Simulation summary

| Compound | Space group | Case | Theory | Remark | Result | expt. |
|---|---|---|---|---|---|---|
| Cu3PuSe3 | R-3 | - | r2SCAN | - | energy offset ΔE to the next same-spin valence band 0.32 eV | - |
| HNaSe | R3m | - | r2SCAN + spin-orbit coupling | - | SOC-induced valence-band spin splitting 0.00 meV; spin splitting of the conduction band 0.00 meV; conduction-band spin-splitting constant α 0.16 eV Å | - |
| lanthanum iron nickel arsenide (LaFeNiAs₂) | I4̄m2 | - | r2SCAN + spin-orbit coupling | - | magnetocrystalline anisotropy K -0.49 MJ/m³; MAE -0.28 meV per magnetic atom | - |
| orthorhombic ZnSiN2 | Pna21 | temperature: 300, mass of: Zn, mass: 24.0 | Boltzmann equation in the hybrid HSE06, with Zn's mass set to 24 | - | relative coherence contribution to the lattice thermal conductivity at 300 K (BTE, HSE06, mass of one element modified) 0.37 %; 4ph share of the total scattering rate of heat-carrying phonons at 300 K (HSE06 phonon BTE, mass substitution on one element) 2.3 %; κL-weighted median phonon MFP at 300 K (HSE06 BTE, one element's atomic mass modified) 340.4 nm; κ_lat(300 K) along the a axis from the BTE with HSE06 force constants and mass substitution on one element 76.11 W/(m K); κph,b (300 K, HSE06 BTE, modified mass for one atomic species) 79.08 W/(m K); HSE06 phonon thermal conductivity in the c direction at 300 K from the Boltzmann transport equation with the mass of one atomic species changed 88.52 W/(m K) | - |
| zirconium titanium rhodium antimonide (ZrTiRh₂Sb₂) | Pm | - | r2SCAN | - | average Zr Bader charge 1.66 e; average Ti Bader charge 1.48 e; average Rh Bader charge -1.31 e; average Sb Bader charge -0.25 e | - |
| iron platinum (001) [P4/mmm] deposited on copper cadmium tin sulfide (001) [I4̄2m] | - | - | r2SCAN+rVV10 | - | minimum atom–atom distance between film and substrate 2.31 Å; interfacial dipole energy -0.33 eV | - |
| Mg-Rh-Ag compound Mg₈Rh₂Ag | C2/m | - | r2SCAN | - | stiffness matrix element C46 7.3 GPa | - |
| indium aluminum antimonide (In₃AlSb₄) | P4/mmm | - | PBEsol | - | E_f 0.02 eV per atom | - |
| Y-Sc-In compound YScIn₂ | Pmmm | - | r2SCAN | - | (ρλ)_max (worst transport axis) 23.0 ×10⁻¹⁶ Ω m² | - |
| strontium nickel sulfide (SrNiS₃) | P6₃/mmc | - | LDA | - | calculated band-gap energy 0.00 eV | - |
| LiDyS2 | R-3m | - | HSE06 | 4f levels left out | calculated band-gap energy 2.84 eV | - |
| YVO4 | I41/amd | Ir substituting for Y, 1 in 6 | LDA | - | calculated maximum bandgap in the neighbourhood of the Fermi energy 1.510 eV; calculated occupied-unoccupied gap 1.510 eV | undoped YVO4 (I41/amd): band gap 3.7 eV (phosphor host, Eu activated) |
| Heusler GeMnRh₂ | - | - | r2SCAN + spin-orbit coupling | - | orbital contribution to the Rh magnetic moment with spins oriented along the a axis 0.013 μB; orbital contribution to the Mn magnetic moment with spins oriented along the a axis 0.016 μB | - |
| AuO₃Se | P1̄ | - | r2SCAN+rVV10 shifted to the HSE06 gap | - | calculated optical absorption onset relative to Eg 0.19 eV; absorption threshold for vertical transitions at α = 10 μm⁻¹ 2.64 eV; direct optical absorption coefficient α at λ = 589 nm 0.00 per μm; photovoltaic efficiency limit of a 0.5 μm film from direct optical transitions 12.0 % | - |
| Br₂PtSe | P2₁/m | - | r2SCAN+rVV10 | - | ρ 7.023 g/cc; average distance from each atom to its closest neighbor 2.457 Å; a-axis length 7.519 Å; b 3.623 Å; c-axis length 7.711 Å; ∠(a, c) of the conventional cell 102.4 deg | - |
| Mg2FeSbO6 | R3 | - | r2SCAN+U | - | mean Fe spin moment together with the spin it induces in its surroundings 5 μB | - |
| Au2Ag2Sn3 | Amm2 | on the lattice of Ni2Ag2Sn3 | PBEsol | - | electronic DOS in a window of about ±0.2 eV centered on the Fermi energy 0.332 states/eV per atom | - |
| CaCuGa2Ge | I4mm | - | HSE06 | doubtful: the k-mesh, or the interpolation on it, may be too coarse | electronic DOS in a window of about ±0.2 eV centered on the Fermi energy 0.173 states/eV per atom | - |
| Ca-Pd-Sn compound Ca₃Pd₄Sn₇ | C2/m | - | r2SCAN | - | Ca 3d projected DOS at the Fermi level (states/eV per Ca atom) 0.30; Pd 4d projected DOS at the Fermi level (states/eV per Pd atom) 0.20; Sn 5s projected DOS at the Fermi level (states/eV per Sn atom) 0.088; Sn 5p projected DOS at the Fermi level (states/eV per Sn atom) 0.42 | - |
| rubidium gallium uranium chloride (RbGaUCl₆) | P3̄1c | - | HSE06 | - | size of the largest magnetic moment inside any uranium atomic sphere 1.88 μB | - |
| In3GaAlSb5 | Cm | - | PET-OMat-S+D3(BJ) (machine-learned potential) | without LO-TO splitting | highest-frequency Γ mode without LO–TO splitting 302 cm^-1 | - |
| pyrite-type MgSe₂ | - | - | r2SCAN | - | energy above the hull (EAH) 0.0 meV per atom; E_coh per atom 3.25 eV per atom; ρ 4.46 g/cc | - |
| Y-Mg-Ru-Zn compound Y₄MgRu₂Zn | R3̄m | - | r2SCAN | - | CIELAB lightness L* 75; a* value -6; CIE b* 2; metric chroma C*ab 6 | - |
| BeGeAsP | Cc | - | HSE06 + spin-orbit coupling | - | σ/τ (undoped, best-conducting axis, 900 K) 0.0023 ×10¹⁸ per Ω m s; σ2/τ (undoped, 900 K) 0.0017 ×10¹⁸ per Ω m s; undoped electrical conductivity normalised by relaxation time τ (third principal axis, 900 K) 0.0010 ×10¹⁸ per Ω m s | - |